compound; space group; system; functional; remark; result
C; No. 227; S–N complex (S_C–N_C); HSE; -; "metastable (+/0) donor level above the valence band 4.33 eV; metastable (+/0) donor level below the conduction band 0.97 eV"
wurtzite GaN; No. 186; Ga–B complex (Ga_i–B_Ga); HSE; -; "metastable (2+/+) double donor level above the valence band 1.19 eV; metastable (2+/+) double donor level below the conduction band 2.01 eV"
monoclinic ZrO2; No. 14; Sc–Ge complex (Sc_Zr–Ge_Zr); r²SCAN; -; "metastable (−/2−) double acceptor level above the valence band 3.29 eV; metastable (2−/3−) triple acceptor level above the valence band 3.06 eV"
4H-SiC; P63mc; F on C's site next to Ga on Si's site; HSE; -; "metastable (2+/+) double donor level above the valence band 1.64 eV; metastable (2+/+) double donor level below the conduction band 1.50 eV; metastable (+/0) donor level above the valence band 1.55 eV; metastable (+/0) donor level below the conduction band 1.59 eV"
HfO2; Pca21; Ti on Hf's site next to interstitial O; HSE; -; "metastable (2+/+) double donor level above the valence band 1.14 eV; metastable (2+/+) double donor level below the conduction band 4.95 eV; metastable (+/0) donor level above the valence band 0.95 eV; metastable (+/0) donor level below the conduction band 5.14 eV; metastable (0/−) acceptor level above the valence band 3.06 eV; metastable (0/−) acceptor level below the conduction band 3.03 eV"
alpha-Al2O3; No. 167; N–Ca complex (N_O–Ca_Al); HSE; -; "metastable (+/0) donor level above the valence band 1.49 eV; metastable (+/0) donor level below the conduction band 6.62 eV"
sinoite (Si2N2O); -; P–B complex (P_Si–B_Si); HSE; "some electrons of B_Si–P_Si(-4) may be the host's own; B_Si–P_Si(-4) may not be converged; the host may rearrange around B_Si–P_Si(-4)"; "metastable (3−/4−) transition level above the valence band 6.43 eV; metastable (3−/4−) transition level below the conduction band 0.18 eV"
InGaZnO4; No. 10; vacancy–Al complex (V_Ga–Al_Zn), an ordered alloy; r²SCAN; "Al_Zn–v_Ga(-2) can rearrange into a lower defect; Al_Zn–v_Ga can rearrange into a lower defect"; metastable (−/2−) double acceptor level above the valence band 0.68 eV
ordered Hf0.5Zr0.5O2; No. 7; La–Ga complex (La_Hf–Ga_Hf), an ordered alloy; r²SCAN; the host may rearrange around Ga_Hf–La_Hf(0); metastable (0/−) acceptor level above the valence band 0.90 eV
zinc-blende GaAs; -; vacancy–S complex (V_As–S_As); r²SCAN; S_As–v_As can rearrange into a lower defect; metastable (2+/+) double donor level above the valence band 0.30 eV
wurtzite AlN; -; Ti–Ge complex (Ti_Al–Ge_Al); r²SCAN; -; "metastable (+/0) donor level above the valence band 3.88 eV; metastable (0/−) acceptor level above the valence band 3.67 eV"
rutile TiO2; -; vacancy–Nb complex (V_Ti–Nb_Ti); r²SCAN; sensitive to the host's soft mode; "metastable (−/2−) double acceptor level above the valence band 0.52 eV; metastable (2−/3−) triple acceptor level above the valence band -0.46 eV"